First-principles data

Th7Ir3 in P63mc; r2SCAN meta-GGA; volume of the conventional unit cell 554.6 Å³; number of formula units Z 2